First-principles data

crystal; symmetry; system; method; result
skutterudite IrSb3; -; -; LDA; theoretical least direct gap 0.18 eV
tetragonal CrF4Sn; I4_1md; -; HSE06; "theoretical least direct gap 3.52 eV; theoretical band gap with spin-orbit coupling 3.47 eV"
stannite CuZn2GaSe4; I-42m; -; HSE06; theoretical least direct gap 1.80 eV
monoclinic C15H10O3; Cc; -; HSE06; "theoretical least direct gap 2.96 eV; theoretical band gap with spin-orbit coupling 2.96 eV"
orthorhombic Cl3P; Pnma; -; HSE06; "theoretical least direct gap 4.90 eV; theoretical band gap with spin-orbit coupling 4.88 eV"
monoclinic Na3O6RhSc2; C2/m; -; HSE06; "theoretical least direct gap 4.08 eV; theoretical band gap with spin-orbit coupling 3.96 eV"
Ba2YGaO5; P21/c; -; HSE06; "theoretical least direct gap 5.20 eV; theoretical band gap with spin-orbit coupling 5.19 eV"
triclinic F6NaW; P-1; -; HSE06; theoretical least direct gap 2.25 eV
monoclinic CaCoO3; C2/m; -; r2SCAN; theoretical least direct gap 0.18 eV
rhombohedral Ca4H5N; R-3m; -; HSE06; theoretical least direct gap 3.07 eV
rhombohedral In3Mg2S8V; R-3m; -; HSE06; theoretical least direct gap 2.06 eV
cubic Br6Cs2Th; Fm-3m; -; HSE06; "theoretical least direct gap 5.25 eV; theoretical band gap with spin-orbit coupling 5.09 eV; theoretical least direct gap with spin-orbit coupling 5.09 eV"
orthorhombic AlBS3; Cmc2_1; -; HSE06; "theoretical least direct gap 3.21 eV; theoretical band gap with spin-orbit coupling 3.20 eV"
tetragonal As2CaSi; I-42d; -; HSE06; "theoretical least direct gap 2.09 eV; density 3.74 g/cm³; energy above competing phases 73 meV/atom"
monoclinic CaO6V2; C2/m; at the r²SCAN equilibrium geometry; LC-ωPBE; theoretical least direct gap 10.21 eV
orthorhombic NaSbSnZn; P2_12_12_1; -; HSE06; theoretical least direct gap 0.84 eV
triclinic CuFrO8S2; P-1; -; r2SCAN; "theoretical least direct gap 1.19 eV; theoretical band gap with spin-orbit coupling 1.15 eV; theoretical least direct gap with spin-orbit coupling 1.19 eV"
CoTeCl; C2/m; -; HSE06; "theoretical least direct gap 1.93 eV; theoretical band gap with spin-orbit coupling 1.58 eV; theoretical least direct gap with spin-orbit coupling 1.90 eV"
tetragonal HLi4N; I4_1/a; -; HSE06; "theoretical least direct gap 3.44 eV; density 1.25 g/cm³; energy above competing phases -4 meV/atom"
Sr2P7I; P213; -; HSE06; "theoretical least direct gap 2.81 eV; theoretical band gap with spin-orbit coupling 2.77 eV; theoretical least direct gap with spin-orbit coupling 2.79 eV"
Rb2NbS3; P-1; -; HSE06; "theoretical least direct gap 2.15 eV; theoretical band gap with spin-orbit coupling 1.94 eV"
rhombohedral GeInS; R-3m; -; r²SCAN+rVV10; theoretical least direct gap 0.72 eV
cubic NaO8Pd6Y; Pm-3; -; HSE06; "theoretical least direct gap 0.47 eV; theoretical band gap with spin-orbit coupling 0.39 eV; theoretical least direct gap with spin-orbit coupling 0.39 eV"
rhombohedral FeInO6Zn3; R3m; -; HSE06; theoretical least direct gap 3.06 eV